First-principles data

r²SCAN gives Hf2AlC MAX phase in P6_3/mmc a plasma energy in r2SCAN of 4.30 eV, a resistivity at 300 K of a square wire 8 nm wide in r2SCAN of 21.8 μΩ cm, a phonon-limited resistivity at 77 K by Ziman's formula of 2.12 μΩ cm, a Drude lifetime of the electrons at 300 K in r2SCAN of 16.9 fs, a rise of the phonon-limited resistivity with temperature at 300 K in r2SCAN of 0.388 % per K and a ratio of the highest to the lowest resistivity by direction in r2SCAN of 3.73.

the bands' velocities (r2SCAN, with PBEsol's spin-orbit correction) predicts that ScGeTe in P4/nmm (spin-orbit: if heavy) has a plasma energy in r2SCAN of 5.16 eV.